First-principles data

compound	space group	case	theory	remark	magnetization M [μB/atom]
Ir2FeZr3	Cmmm	-	r²SCAN	-	0.23
CrVN2	P63/mmc	-	r²SCAN	-	0.00
PbCa3S4	R-3m	-	r2SCAN+rVV10	-	0.00
Fe2IrCl8	Cm	-	r2SCAN+U+rVV10	-	0.00
AuCu14Mn	Amm2	-	r²SCAN	-	0.00
Mo8OsSc15O48	Fmm2	-	r2SCANh	the magnetic order is undecided	0.01
ZnCo3Ca2	R-3m	same cell size and shape as Ca2Rh3Zn	MS0	-	0.76
Eu2Ca2As2O	I4/mmm	1/1 SL	HSE12s	-	2.00
AlMgSbTe	Pna21	-	HSE06	-	0.00
In2Zn2FePdTi2	P-4m2	-	PBEsol	-	0.11
MnSiF6	R-3	-	r2SCAN+U	-	0.00
CdSe	Fm-3m	-	r2SCAN+rVV10	-	0.00
thallium(I) telluride	P-3m1	-	HSE06+D3	-	0.00
La4LuBiV6O24	I-4m2	-	r²SCAN	-	0.00
CsCrUS4	P-1	-	r2SCAN+rVV10	-	0.71
MgSi2B6	R3m	-	r²SCAN	-	0.00
In2CuNaTe4	I-42m	-	r2SCAN+rVV10	-	0.00
strontium metatantalate	Pbcn	-	r²SCAN	-	0.00
Gd3MgO	Pm-3m	-	HSE06	not the ground state	4.41
tantalum trichloride	C2/m	-	vdW-DF-cx	-	0.00
MnPbLi2F6	R3	-	r2SCAN+U	-	0.00
L12 TaCo3	Pm-3m	-	r²SCAN	-	0.46
Pd4RhNi	C2/m	-	r²SCAN	-	0.59
Ir2TaScCa	-	film with its surfaces parallel to the (100) planes, approximately 9 Å thick, with Rh on the outermost Ir sites	LDA	-	0.00